Within r2SCAN+rVV10, BaAu2Te2 in Pnma is found to have a formation energy of -0.8 eV per atom.

Gd3CuGeS7 in P63 was studied in DFT-r2SCAN (remark: without LO-TO splitting), where its highest zone-center phonon frequency equals 428 cm⁻¹.

Within r2SCAN+rVV10, Cmc21 BaZnF4(010) deposited on Fddd Ag2SO4(011) is found to have a work of separation of 0.64 J/m², a shortest distance across of 2.39 Å and an interface dipole of -0.43 eV.

Within DFT-r2SCAN, RhTe2 in Pa-3 is found to have a bulk modulus of 103 GPa.